Compound  Space group  System  Functional  Remark  E_form (EF at midgap) [eV]
CuPt-ordered In0.5Ga0.5P  R3m  V_P, Wyckoff site 3a, (x, y, z) = (0, 0, 0.62), atomic chemical potentials minimizing the defect formation energy  r2SCAN with HSE06 band edges  -  1.53
CdCu2Se3SnTe  Cm  F_Te, defect formation energy minimized over growth conditions  r2SCAN+rVV10 with HSE06 band edges  further charges may be stable  1.31
Pd3Se8Ta2  Pbam  Ti_Ta, defect formation energy minimized over growth conditions  r2SCAN with HSE06 band edges  -  0.29
Nd10S19  P42/n  P_S, 8g site at (0.08, 0.61, 0.75), under growth conditions most favorable to the defect  r2SCAN with HSE06 band edges  further charges may be stable  1.40
As2Se3  C2/m  Mg_As, Wyckoff position 4i (0.3, 0, 0.86), at the chemical potential limit that most favours the defect  r2SCAN+rVV10 with HSE06 band edges  -  0.02
wurtz-stannite Cu2MgSe4Si  -  Al_Si, defect formation energy minimized over growth conditions  r2SCAN with HSE06 band edges  -  -0.03
GaAl3N4  Pmn21  N on Al's site, site 2a at 0 0.83 0.5, in the growth that favours it most  r2SCAN with HSE06 band edges  -  9.14
CaO4Y2  Cmcm  Pm_Ca, defect formation energy minimized over growth conditions  r2SCAN with HSE06 band edges  further charges may be stable  -2.37
ordered MgSe0.5S0.5  P3m1  Se_S, defect formation energy minimized over growth conditions  r2SCAN with HSE06 band edges  Its formation energy is below zero at every Fermi level, so either the crystal takes up this defect in bulk, or a competing phase that would limit it isn't listed  -0.11
rhombohedral BaBiO3  -  N_O, defect formation energy minimized over growth conditions  r2SCAN with HSE06 band edges  further charges may be stable  3.81
ordered Cd0.2Zn0.8S  P3m1  Zn_i, defect formation energy minimized over growth conditions  r2SCAN with HSE06 band edges  further charges may be stable  2.22
ordered Cd0.25Zn0.75Se  P-43m  In_Cd, defect formation energy minimized over growth conditions  r2SCAN with HSE06 band edges  -  -0.25
heidornite (B5Ca3ClH2Na2O18S2)  -  Be_B, Wyckoff 4e, fractional coordinates (0, 0.81, 0.25), defect formation energy minimized over allowed chemical potentials  r2SCAN with HSE06 band edges  further charges may be stable  0.04
ordered Mg0.2Cd0.8Te  R3m  Te_i, defect formation energy minimized over growth conditions  r2SCAN+rVV10 with HSE06 band edges  -  1.71
3R-AgO2Sc  -  O_i, equilibrated with the crystal's decomposition phases  r2SCAN with HSE06 band edges  -  1.92
double perovskite DyNbO6Sr2  -  Eu_Dy, defect formation energy minimized over growth conditions  r2SCAN with HSE06 band edges  -  -0.05
GaO5SrTa  C2/c  H_i, defect formation energy minimized over growth conditions  r2SCAN with HSE06 band edges  -  0.28
Mg4N4Ti  P-1  Mg_i, defect formation energy minimized over growth conditions  r2SCAN with HSE06 band edges  further charges may be stable  2.44
cristobalite-type AsBO4  -  O_i, defect formation energy minimized over growth conditions  r2SCAN with HSE06 band edges  -  3.58
Mg2Mo3O8  P63mc  Dy_Mg, 2b site at fractional coordinates 1/3, 2/3, 0.44, optimal growth conditions for forming this defect  r2SCAN with HSE06 band edges  further charges may be stable  0.75
C3N6Y2  R-3c  Li_i, equilibrated with the crystal's decomposition phases  r2SCAN with HSE06 band edges  further charges may be stable  0.10
Bi2CaMg2  P-3m1  Fe_Mg, defect formation energy minimized over growth conditions  r2SCAN+rVV10 with HSE06 band edges  -  1.35
powellite (CaMoO4)  -  N_O, defect formation energy minimized over growth conditions  r2SCAN with HSE06 band edges  further charges may be stable  2.52
La2O2Te  I4/mmm  V_O, defect formation energy minimized over growth conditions  r2SCAN with HSE06 band edges  further charges may be stable  -0.30